First-principles data

La<sub>3</sub>Rh<sub>4</sub>P<sub>4</sub> (lanthanum rhodium phosphide) (space group Immm, #71) was studied in r2SCAN meta-GGA, where its unit cell volume equals 409.6 Å³ and its number of formula units Z equals 2. Within HSE06+D3(BJ), C30H16N9 (space group P-1) is found to have a cell volume of 1252 Å³ and a number of atoms in the cell of 110. Within r2SCAN meta-GGA, BaTa2O6 (space group P4/mmm) is found to have a unit-cell volume (9 atoms) of 127.2 Å³. double perovskite Ba<sub>2</sub>MgMoO<sub>6</sub> was studied in WC, where its unit cell volume (40 atoms) equals 525.8 Å³.